DFT results

Ti₂Se (P6₃/mmc, #194) / PBEsol+DMFT / coefficient of the T-linear term in the electronic heat capacity 5.190 mJ/(mol K²)
HfAuNiCu (Pmmm, #47) / PBEsol+DMFT / coefficient of the T-linear term in the electronic heat capacity 10.276 mJ/(mol K²)
La₄O (Pm3̄m, #221) / PBEsol, harmonic, at constant volume / isochoric heat capacity at T = 298 K from harmonic lattice dynamics (DFT-PBEsol) 119.5 J/(mol K)
AgGaSeTe (I2₁2₁2₁, #24) / DFT-r2SCAN / lowest optical-branch frequency at the BZ center (negative for an imaginary mode) 22.74 1/cm / directionally averaged linear coefficient of thermal expansion (CTE) at room temperature 7.406 ppm/°C / thermodynamic Grüneisen parameter γ_th at room temperature 0.774 / isobaric heat capacity C_p at room temperature 96.52 J/(mol K) / S(298.15 K) 173.00 J/(mol K)
MgIn₁₂Sn₃ (P4/mmm, #123) / DFT-r2SCAN / cohesive energy E_c 2.49 eV/atom / density of states at the Fermi level 0.44 per eV per atom / unenhanced Sommerfeld coefficient γ 16.5 mJ/(mol K²) / volumetric mass density 7.00 g/cm3 / energy of formation including the spin-orbit interaction 0.030 eV/atom
PdAg₅Au₂ (Cm, #8) / DFT-r2SCAN / E_hull 11 meV atom⁻¹ / cohesive energy E_c 3.24 eV/atom / density of states at the Fermi level 0.25 per eV per atom / unenhanced Sommerfeld coefficient γ 4.64 mJ/(mol K²) / volumetric mass density 12.68 g/cm3 / energy of formation including the spin-orbit interaction -0.078 eV/atom
LiFeAs2O7 (C2) / r2SCAN+U / C_v(50 K) 32 J/(mol K) / C_v(100 K) 84 J/(mol K) / C_v(200 K) 158 J/(mol K) / C_v(298 K) 199 J/(mol K) / C_v(600 K) 248 J/(mol K) / C_v(1000 K) 264 J/(mol K)
TaNi₂B₄ (Immm, #71) / PBEsol+DMFT / coefficient of the T-linear term in the electronic heat capacity 6.853 mJ/(mol K²)